formula	space group	case	functional	remark	result
Zn₃SeS₂ (010) surface	Cc, no. 9	Zn₂SeS termination above Zn₂S₂	r2SCAN meta-GGA	-	outward relaxation of surface Zn atoms relative to the slab center -0.45 Å; outward relaxation of surface Se atoms relative to the slab center 0.19 Å; outward relaxation of surface S atoms relative to the slab center 0.08 Å
HfPd₂In	P4/mmm, no. 123	-	HSE06 hybrid DFT	-	DOS near EF (about ±0.2 eV) 0.370 states/eV per atom; average Fermi velocity 5.081 10⁵ m/s; GH 40.47 GPa; E_VRH 109.5 GPa; C11 180.2 GPa; C12 118.6 GPa
LaHo3S6	P21/m	-	r2SCAN meta-GGA	-	wavenumber ν̃ of the most intense IR line 183 cm⁻¹; IR intensity of the most intense mode 1384 km/mol; ΣI_IR 5000 km/mol; wavenumber of the highest-lying longitudinal polar phonon 347 cm⁻¹
La₂Pd₄Ga₃Si	P-4m2, no. 115	-	MS-PBEl	-	computed electronic band gap 0.00 eV
Y₂RuIn	P4/mmm, no. 123	-	r2SCAN meta-GGA	-	principal component of the electric field gradient at the yttrium site 1.19 ×10²¹ V/m²; Y quadrupolar asymmetry parameter ηQ 0.00; principal component of the electric field gradient at the ruthenium site 4.78 ×10²¹ V/m²; Ru quadrupolar asymmetry parameter ηQ 0.00; absolute value of eQV_zz/h at the ruthenium nucleus 53.2 MHz; highest-frequency Ru NQR line 16.0 MHz
ZrAs₂Te	Pm, no. 6	-	r2SCAN+rVV10	-	principal component of the electric field gradient at the zirconium site 5.15 ×10²¹ V/m²; Zr quadrupolar asymmetry parameter ηQ 0.15; absolute value of eQV_zz/h at the zirconium nucleus 21.9 MHz; highest-frequency Zr NQR line 6.55 MHz; principal component of the electric field gradient at the tellurium site -6.92 ×10²¹ V/m²; Te quadrupolar asymmetry parameter ηQ 0.31
KNa2LaI6	R3	-	DD-RSH-CAM	-	computed electronic band gap 5.85 eV
MoCr₅	Cmmm, no. 65	-	r2SCAN meta-GGA	-	nearest-neighbour Cr–Cr distance 2.56 Å; first-neighbor distance r(Mo–Cr) 2.59 Å
rocksalt ScSb	-	-	r2SCAN meta-GGA	-	αV/3 at 300 K (r2SCAN, full QHA) 11.4 ppm/°C; r²SCAN fraction of the positive part of CTE(300 K) compensated by modes with γi < 0 1 %
La₂Ni₄InSn₃	P-4m2, no. 115	-	r2SCAN meta-GGA	-	hyperbolic window width 0.00 eV; avg. Im ε_inter for λ from 800 to 2500 nm 24
Ta₃V₈Ir	R3m, no. 160	-	r2SCAN meta-GGA	-	plasma energy ħω_p 3.33 eV; rms Fermi velocity ⟨v_F²⟩^(1/2) 2.97 ×10⁵ m/s; ρ0 × λ 14.7 ×10⁻¹⁶ Ω m²; lowest plasma frequency ωp 3.22 eV; maximum plasma frequency 3.39 eV; ρ × λ (best axis) 13.8 ×10⁻¹⁶ Ω m²
2D heterostructure WSTe/PtSTe	-	-	r2SCAN+rVV10 with HSE06 band edges	this method failed a lab check: barrier for holes	band offset VBM(PtSTe) − VBM(WSTe) -0.264 eV
AlTaSe4	P2/c	-	HSEsol	-	computed electronic band gap 0.00 eV
Sr2InSbO6	P21/c	-	r2SCAN shifted to the HSE06 gap	-	refractive index at 589 nm for light polarized along b 1.96; index of refraction at 589 nm for light polarized perpendicular to the ab-plane 1.96; n (E ∥ a, λ = 589 nm) 1.97
V₁₂Rh₃Si	Pmmm, no. 47	-	r2SCAN meta-GGA	-	CIE 1976 lightness 86; CIELAB a* -2; yellowness (b*) 5; C* 5
La2Ag5Al5	Pmmm	-	r2SCAN meta-GGA	-	orbital-resolved DOS at EF for La 5d (eV⁻¹ per La atom) 0.63; orbital-resolved DOS at EF for La 4f (eV⁻¹ per La atom) 0.079; orbital-resolved DOS at EF for Ag 4d (eV⁻¹ per Ag atom) 0.044; orbital-resolved DOS at EF for Al 3p (eV⁻¹ per Al atom) 0.29
film of ZrTe₂(0001) (P-3m1) on La₂O₃(0001) (P-3m1)	-	-	r2SCAN+rVV10	this method failed a lab check: work of separation	work of separation 0.43 J/m²
GdScH₂Cl₄	P-6m2, no. 187	-	r2SCAN+rVV10	-	5d-projected electron count per Gd site in the occupied bands 1.9; 4f-projected electron count per Gd site in the occupied bands 7.1; occupied Gd 4f band center relative to the valence band maximum -3.37 eV; 3d-projected electron count per Sc site in the occupied bands 1.6; 1s-projected electron count per H site in the occupied bands 1.2; occupied H 1s band center relative to the valence band maximum -2.40 eV
Ti₂FeCoIr₂Ga₂	P-4m2, no. 115	-	r2SCAN meta-GGA	-	absolute value of the spin moment μS at the Co site (SOC included) 1.45 Bohr magnetons
orthorhombic Bi₂SiO₅	Cmc2₁, no. 36	V_Bi, under the most favorable growth conditions for the defect	r2SCAN with HSE06 band edges	further charges may be stable	defect formation energy at the valence band maximum (q = +3) 2.48 eV; defect formation energy at the valence band maximum (q = +2) 2.56 eV; defect formation energy at the valence band maximum (q = +1) 3.46 eV; defect formation energy at the valence band maximum (q = 0) 4.77 eV; defect formation energy at the valence band maximum (q = -1) 6.28 eV; defect formation energy at the valence band maximum (q = -2) 7.41 eV
RhIrCuSi	F-43m, no. 216	-	r2SCAN meta-GGA	-	orbital-resolved DOS at EF for Rh 4d (eV⁻¹ per Rh atom) 0.41; orbital-resolved DOS at EF for Ir 5d (eV⁻¹ per Ir atom) 0.41; orbital-resolved DOS at EF for Cu 3d (eV⁻¹ per Cu atom) 0.17; orbital-resolved DOS at EF for Si 3p (eV⁻¹ per Si atom) 0.091
Pd₅AgAs₂	Immm, no. 71	-	r2SCAN meta-GGA	-	crystallographic density Dx 9.89 g/cm³
CdPt₄PdSb	P4/mmm, no. 123	-	DFT (PBEsol)	-	formation energy from the elements -0.26 eV atom⁻¹
MgGa₂SiN₄	Pmn2₁, no. 31	-	a search for surface states (r2SCAN+rVV10)	may differ on a face or cut of like energy	computed total in-gap energy width of surface states 0.75 eV; computed extension of filled surface states into the gap from the valence band edge 0.32 eV; computed intrusion of empty surface bands into the bulk gap 0.43 eV
MgNiBN	P4/nmm, no. 129	-	r2SCAN meta-GGA	metallic, and in good metals electrons carry most of the heat	bulk-to-shear modulus ratio 1.87; longitudinal sound velocity vL 8.00 km/s; vt 4.47 km/s; average speed of sound 4.98 km/s; Debye temperature 689 K; theoretical minimum κL 2.0 W/(m K)
Pd₇SnBi₂As₂	I4/mmm, no. 139	-	r2SCAN meta-GGA	-	unscreened Drude plasma energy 4.38 eV; minimum Drude plasma frequency over polarization directions 1.59 eV; lowest plasmon energy 14.04 eV; localised surface plasmon Q factor (−ε1/ε2) for 633 nm light 0.62; fraction of incident sunlight absorbed by an opaque specimen 32 %; daylight transmittance of a 10 nm film 21 %
NiRh₆Al₅	Cmmm, no. 65	-	r2SCAN meta-GGA	-	3d-projected electron count per Ni site in the occupied bands 8.6; barycentre of the filled part of the Ni 3d band referenced to the Fermi energy -2.31 eV; 4d-projected electron count per Rh site in the occupied bands 8.5; barycentre of the filled part of the Rh 4d band referenced to the Fermi energy -3.16 eV; 3p-projected electron count per Al site in the occupied bands 2.1; barycentre of the filled part of the Al 3p band referenced to the Fermi energy -4.46 eV
Ba2InO3Cl	P4/nmm	-	r2SCAN+D3(BJ)	-	total (electronic + ionic) dielectric constant 18.1
InGa4AlSb6	Cm	(010) surface, 19.6 Å film	r2SCAN+D4	-	surface EA 3.83 eV
Hf2ZrRh3	P-3m1	-	r2SCAN meta-GGA	-	density of electronic states at εF 0.76 per eV per atom
Cs₂NaSc₃F₁₂	R-3m, no. 166	-	r2SCAN shifted to the HSE06 gap	-	ordinary index no at 589 nm (E ⊥ c) 1.43; RI at 589 nm (along c) 1.48
Ca₃Rh₂Ga₄	C2/m, no. 12	-	r2SCAN meta-GGA	-	plasma energy ħω_p 3.34 eV; rms Fermi velocity ⟨v_F²⟩^(1/2) 4.92 ×10⁵ m/s; ρ0 × λ 23.5 ×10⁻¹⁶ Ω m²; lowest plasma frequency ωp 1.86 eV; maximum plasma frequency 4.29 eV; ρ × λ (best axis) 15.1 ×10⁻¹⁶ Ω m²